## KYHg2F8 (Pmmm)
r2SCAN shifted to the HSE06 gap results
refractive index na at 589 nm: 1.62
refractive index along the b axis at 589 nm: 1.63
refractive index for 589 nm light polarised parallel to the c-axis: 1.64

## Sc2Rh4ZnPb (R-3m)
PET-OMat-S (machine-learned potential) results
bulk modulus: 144 GPa

## InGaZnO4 (P2/m), Si on Ga's site next to a vacancy of In, an ordered alloy
r²SCAN results
remark: Si_Ga–v_In(+1) can rearrange into a lower defect; the host may rearrange around Si_Ga–v_In(+1); Si_Ga–v_In can rearrange into a lower defect; the host may rearrange around v_In(0)
binding energy Eb for Si_Ga^+ + V_In^0 ⇌ (Si_Ga–V_In)^+ (isolated defects minus complex): 0.33 eV

## TiMnNiAl (F-43m)
LDA results
mean atomic volume: 11.9 A^3/atom